Calculated properties

When BaRh3Zn2 (P6/mmm) is calculated with PET-OMat-S (machine-learned potential), the conventional cell volume (Z = 1) is 112.0 Å³.

When Na2LiMoO3F3 (R3) is calculated with CHGNet 0.3.0 (machine-learned potential), the conventional cell volume (hexagonal axes, Z = 3) is 390.5 Å³.

We ran HSE06 on VGeSb (I4mm) and found that its conventional cell volume (Z = 2) is 99.98 Å³.

We ran PBEsol on Li2AuBi (F-43m) and found that its conventional cell volume (Z = 4) is 300.0 Å³.

We ran r2SCAN on Sr2MnNbO6 (I4/m) and found that its conventional cell volume is 250.0 Å³, its number of atoms in the cell is 20 and its volume per atom is 12.50 Å³.

When Ti3S2Se4 (P3m1) is calculated with rev-vdW-DF2, the conventional cell volume (9 atoms) is 185.3 Å³.

We ran r2SCAN on hexagonal HoInO3 and found that its conventional cell volume is 414.6 Å³, its number of atoms in the cell is 30 and its volume per atom is 13.82 Å³.

When zinc germanium diarsenide (R3m) is calculated with r2SCAN, the conventional cell volume (hexagonal axes, 12 atoms) is 273.4 Å³.

When BiAlTeO6 (P312) is calculated with r2SCAN, the conventional cell volume is 112.0 Å³ and the number of atoms in the cell is 9.

We ran PET-OMAD-S (machine-learned potential) on PtCuAl4 (R-3m) and found that its conventional cell volume (hexagonal axes) is 295.2 Å³ and its number of atoms in the cell is 18.

We ran PET-MAD-S 1.6 (machine-learned potential) on TaIrSi (Pnma) and found that its conventional cell volume (12 atoms) is 175.1 Å³.

We ran HSE06 on Mn2FeZn (P4/mmm) (remark: doubtful: it relaxed to a cell whose proportions differ from the given one's by over 8%) and found that its conventional cell volume (4 atoms) is 59.64 Å³.

When Sr3Y4O9 (R32) is calculated with r2SCAN, the conventional cell volume (hexagonal axes, Z = 3) is 774.2 Å³ and the volume per atom is 16.13 Å³.

We ran PBE+D3(BJ) on cubic cadmium(II) selenide (F-43m) and found that its conventional cell volume (8 atoms) is 229.2 Å³ and its volume per atom is 28.66 Å³.

When MgPd4Bi (C2/m) is calculated with r2SCAN, the conventional cell volume (12 atoms) is 202.3 Å³.

When TiMoN (P2_1/c) is calculated with PBEsol, the conventional cell volume is 142.4 Å³ and the number of formula units Z is 4.

We ran r2SCAN on Ga2ZrO3 (P21/c) and found that its conventional cell volume is 980.6 Å³ and its number of atoms in the cell is 72.

When MgC (P2_1/m) is calculated with r²SCAN+rVV10, the conventional cell volume is 1233 Å³, the number of atoms in the cell is 80 and the volume per atom is 15.41 Å³.

We ran optB88-vdW on TaWIr2 (P4/mmm) and found that its conventional cell volume is 62.57 Å³, its number of formula units Z is 1 and its volume per atom is 15.64 Å³.

We ran vdW-DF3-opt2 on LaRh2NiB (P4/mmm) and found that its conventional cell volume (Z = 1) is 74.05 Å³.

We ran r²SCAN+U on Cu3Mo2O9 (Pnma) and found that its conventional cell volume is 776.7 Å³ and its number of atoms in the cell is 56.

When Ta3AlC (Cmcm) is calculated with PET-OMAD-S (machine-learned potential), the conventional cell volume is 292.6 Å³ and the number of atoms in the cell is 20.

When CsK2Cu3P2 (R-3m) is calculated with r2SCAN, the conventional cell volume (hexagonal axes, 24 atoms) is 589.9 Å³.

When Cs2HgGe4Te8 (I-42m) is calculated with r²SCAN+rVV10, the conventional cell volume (Z = 2) is 1258 Å³.